Simulation summary

Crystal & Symmetry & System & Theory & Remark & Result & observed \\
\hline
Sc₂Ir₆C & Fm3̄m, cubic & - & r²SCAN & - & lightness in the CIE L*a*b* color space 78; a* value -1; colour coordinate b* -4; C* (CIELAB color) 4 & - \\
silver gallium selenide & P4̄m2, tetragonal & - & PBEsol & - & ΔHf -0.38 eV/atom & AgGaSe2 (I-42d): formation enthalpy -239.4 kJ/mol (298 K, EMF) \\
La₂CuSnSe₅ & Cmc2₁, orthorhombic & - & r2SCAN+rVV10 & - & N(EF) including spin-orbit coupling 0.31 per eV per atom & - \\
Y₃ZrRh₄ & P4/mmm, tetragonal & - & PET-OMAD-S (machine-learned potential) & - & elastic stiffness coefficient c44 39.18 GPa; Poisson's ratio νH in the Hill approximation 0.366; longitudinal wave speed cL in a polycrystal 4.446 km s⁻¹; polycrystalline shear wave velocity 2.044 km s⁻¹; Debye temperature from elastic constants 257.8 K & - \\
In₂O(PO₄) & P1̄, triclinic & - & r²SCAN & - & wavenumber of the most intense infrared band 1022 cm-1; integrated molar absorption coefficient of the strongest IR band 1143 km/mol; summed IR intensity ΣI_IR 6089 km/mol; highest polar LO phonon frequency 1128 cm-1 & - \\
AgCuInF₆ & C2/c, monoclinic & - & r2SCAN+U & - & magnetic moment 0.00 μB per atom & - \\
LaCoIrO6 & P312 & - & HSE06 & - & max. abs. magnetic moment per Ir atom (within atomic spheres) 1.18 μB; max. abs. magnetic moment per O atom (within atomic spheres) 0.19 μB & - \\
NiCr₂ZrO₆ & P2/c, monoclinic & - & r2SCAN+U & - & magnetic moment 0.00 μB per atom & - \\
TiTaWIr & F-43m & - & r²SCAN & metallic, and in good metals electrons carry most of the heat & bulk modulus divided by modulus of rigidity 2.06; longitudinal speed of sound 5.14 km s⁻¹; S-wave velocity VS 2.79 km s⁻¹; average sound velocity 3.11 km s⁻¹; Debye temp. 369 K; minimum lattice contribution to the thermal conductivity 0.95 W m-1 K-1 & - \\
iron(III) niobate & C2/m, monoclinic & - & r2SCAN+U and HSE06 & - & εs 19.1 & - \\
copper cadmium tin sulfide & Pmn2₁, orthorhombic & copper antisite on the cadmium site & DD-RSH-CAM & - & (-1/0) charge transition level above the VBM 0.92 eV; (-1/0) charge transition level below the CBM 0.65 eV & - \\
ordered Ba₀.₅Ca₀.₅Zn₅ & Pmmm, orthorhombic & - & r²SCAN & - & real part of the relative permittivity at 633 nm -6.8; ε2 at 633 nm 27 & - \\
La₃Pt₂Ga₄ & C2/m, monoclinic & - & r²SCAN & - & lightness in the CIE L*a*b* color space 77; a* value 3; colour coordinate b* 4; C* (CIELAB color) 5 & - \\
NaNpP₂O₇ & C2, monoclinic & - & r2SCAN+U & - & avg. Bader vol. (Na) 9.6 Å3; avg. Bader vol. (Np) 19.8 Å3; avg. Bader vol. (P) 2.8 Å3; avg. Bader vol. (O) 17.0 Å3 & - \\
ordered CdSe₀.₂S₀.₈(112̄0) surface & R3m, rhombohedral & top layer Cd₅SeS₄, then Cd₅SeS₄ & r2SCAN+rVV10 & - & outward relaxation of surface Se atoms relative to the slab center 0.44 angstrom; outward relaxation of surface S atoms relative to the slab center 0.10 angstrom & - \\
amorphous W79N21 & - & - & r²SCAN & a learned potential made the glass; some cells are partly ordered & specific mass 17.0 g/cm^3 & - \\
In₂HfS₃ & P2₁/m, monoclinic & - & r2SCAN + SOC & The undoped crystal's own electrons and holes change the coefficient by 10 μV/K or more up to 10¹⁹ per cm³ at 300 K, up to 10²⁰ at 600 K and up to 10²⁰ at 900 K, and the second set's often at heavier doping and lower temperature too. Those values, of which some even have their sign reversed, hang on the gap, and on giving electrons and holes the same relaxation time. r2SCAN usually makes a gap too narrow. HSE06 gives these bands a gap of 0.11 eV & Seebeck coefficient S of the undoped material in its most conductive direction at 300 K 136 μV K⁻¹; Seebeck coefficient S of the undoped material in its most conductive direction at 600 K 92 μV K⁻¹; Seebeck coefficient S of the undoped material in its most conductive direction at 900 K 76 μV K⁻¹; Seebeck coefficient S of the undoped material at 300 K along the axis of second-highest conductivity -187 μV K⁻¹; Seebeck coefficient S of the undoped material at 600 K along the axis of second-highest conductivity -171 μV K⁻¹; Seebeck coefficient S of the undoped material at 900 K along the axis of second-highest conductivity -170 μV K⁻¹ & - \\
TiVO₄ & Cmmm, orthorhombic & - & r2SCAN+U & - & B0 250 GPa & - \\
C₄S₆ & P2₁/c, monoclinic & - & TASK & - & me* 2.00 m_0 & - \\
La2NiCoO6 & P21/c & - & r2SCAN+U & - & shear modulus G 72 GPa; modulus of elasticity 188 GPa & - \\
Hf3TiO8 & C2/m & -2.4% biaxial strain in the (001) plane, other dimensions held & r2SCAN+D3(BJ) & - & lowest zone-center optical phonon frequency (negative if imaginary) 70.10 cm-1; one-third of the trace of the high-frequency dielectric tensor 4.950; polarization-averaged long-wavelength refractive index 2.225 & - \\
zinc hypophosphite & Pmma, orthorhombic & - & r2SCAN+rVV10 & - & theoretical minimum vertical gap between the valence and conduction bands 4.84 eV & - \\
NiRhPd₄ & C2/m, monoclinic & - & r²SCAN & - & second-order elastic constant C44 97.6 GPa; second-order elastic constant C55 93.1 GPa; second-order elastic constant C66 56.1 GPa; second-order elastic constant C15 15.9 GPa; second-order elastic constant C25 10.9 GPa; second-order elastic constant C35 -24.5 GPa & - \\
AgMgPt2O6 & Cmmm & - & r²SCAN & - & averaged Ag self-IFC 273 N/m; averaged Mg self-IFC 78 N/m; averaged Pt self-IFC 638 N/m; averaged O self-IFC 253 N/m & - \\
zinc-blende GaAs & F-43m & - & HSE06 & - & theoretical minimum vertical gap between the valence and conduction bands 1.36 eV & band gap 1.43 eV (sphalerite, at Γ) \\
Sr₃MnBr₈ & C222, orthorhombic & - & r2SCAN+U+rVV10 & - & magnetic moment 0.42 μB per atom & - \\
amorphous Zr51B20Si15P14 & - & - & r²SCAN & a learned potential made the glass & specific electrical resistance at 300 K (Kubo-Greenwood) 228 micro-ohm cm & - \\
IrInS & Pmn2₁, orthorhombic & - & PBEsol & - & V/N 17.9 Å^3/atom & - \\
GdZnSbO & P4/nmm, tetragonal & - & r²SCAN & - & ΔHf -1.84 eV/atom & - \\
4H SiC(101̄0) deposited on SiSe₂(100) [Ibam] & - & - & r2SCAN+rVV10 & - & work of separation 0.58 J/m²; shortest nearest-neighbor distance across the interface 1.98 angstrom; dipole potential step across the interface -0.30 eV & - \\
Mg₂Zn₂SnWO₈ & C2/m, monoclinic & - & r²SCAN & - & V/N 11.5 Å^3/atom & - \\
AuAs2Te & P2/m & - & r²SCAN & - & resistivity × MFP, worst axis 17.1 ×10⁻¹⁶ Ω m² & - \\